Computed values

We ran DFT (r2SCAN) on Si5C3 (Pm) and found that its unit cell volume (Z = 1) is 101.6 Å³.
When PmAg5Zn (P42/mmc, tetragonal) is calculated with DFT (r2SCAN), the unit-cell volume is 267.1 Å³ and the number of formula units Z is 2.
We ran hybrid DFT (HSE06) on Zr5Sn3 (P63/mcm) and found that its unit cell volume (16 atoms) is 360.3 Å³.
We ran DFT (PBE) on Pb2HfTiO6 (Pmm2) and found that its cell volume is 139.3 Å³ and its number of atoms in the cell is 10.
When Na3Ta2NbO9 (P-3m1, trigonal) is calculated with DFT (PBE), the conventional cell volume (15 atoms) is 188.9 Å³ and the volume per atom is 12.59 Å³.
We ran DFT (r2SCAN) on BeAl9BO16 (R3m, rhombohedral) and found that its conventional cell volume (hexagonal axes, Z = 3) is 718.5 Å³.
We ran SevenNet-0 (machine-learned potential) on TiNbB4 (Immm, orthorhombic) and found that its unit-cell volume is 108.3 Å³ and its number of formula units Z is 2.
When cubic aluminum arsenide is calculated with r²SCAN+D3(BJ), the unit cell volume (Z = 4) is 180.4 Å³.
We ran rigid-ion Morse (force field) on Ba2ZrTiO6 (P4mm) (remark: doubtful) and found that its unit cell volume is 138.5 Å³, its number of formula units Z is 1 and its volume per atom is 13.85 Å³.
When barium zinc oxysulfide (P3m1, trigonal) is calculated with optPBE-vdW, the unit cell volume (Z = 1) is 88.19 Å³.
We ran hybrid DFT (HSE06) on HfWN2 (P-6m2, hexagonal) and found that its cell volume is 49.77 Å³ and its number of formula units Z is 1.
When In2GeSiSe2 (R3m, rhombohedral) is calculated with HSE06+D3, the unit cell volume (hexagonal axes) is 462.4 Å³ and the number of formula units Z is 3.